DFT results

With r2SCAN+rVV10, we obtain for BaEuSiS4 [P21/m] a volume of 24.9 Å³/atom.

With DFT-PBEsol, we obtain for BaYSi4 [P6/mmm] a volume of 21.3 Å³/atom.

Calculations on Hf3RhN [Cmcm] with DFT-r2SCAN yield a volume of 16.2 Å³/atom.

With DFT (LDA), we obtain for KHgCl3 [Pm-3m] a volume of 27.5 Å³/atom.

Calculations on Nb2CrSi6 [C222] with MACE-MPA-0 (machine-learned potential) yield a volume of 13.9 Å³/atom.

With DFT-r2SCAN, we obtain for LaZr2Ni [P4/mmm] a volume of 21.9 Å³/atom.

With DFT (LDA), we obtain for RbCdYF6 [P312] a volume of 18.5 Å³/atom.

Calculations on InGa2AlSb4 [R3m] with DFT-r2SCAN yield a volume of 30.6 Å³/atom.

Calculations on Rb3AgSn2Cl9 [P-3m1] with r2SCAN+rVV10 yield a volume of 29.9 Å³/atom.

With r2SCAN+rVV10, we obtain for AgCuZnSnTe4 [I-4] a volume of 29.8 Å³/atom.

Calculations on PdCrSe3 [P-1] with r2SCAN+rVV10 yield a volume of 19.9 Å³/atom.

With DFT-r2SCAN, we obtain for Li2HfTiRh2Sn2 [P-4m2] a volume of 15.9 Å³/atom.